Calculations on an orthorhombic SrZrO3(010)/WN(10-10) junction with r²SCAN+rVV10 (remark: this method missed its lab check) yield a bulk-crystal DC dielectric constant of the film material in the thickness direction of 36.0 and an optical dielectric constant of the film's bulk crystal along the film normal of 4.25.